Simulation summary

According to r²SCAN, quasi-harmonic to first order, at constant pressure, with the electrons' part, if any, wolframite-type ScNbO4 [P2/c] has a r2SCAN-calculated heat capacity Cp at 300 K of 112.8 J/(mol K).
According to DFT-r2SCAN, PuZnPN [R-3m] has an energy above the ground-state hull of 0.0 meV per atom, a cohesion energy of 4.25 eV per atom, a total DOS at the Fermi energy of 0.58 per eV per atom, a bare electronic specific heat coefficient γ of 5.44 mJ/(mol K²), a crystallographic density Dx of 8.91 g/cc and an E_form (SOC) of -1.055 eV per atom.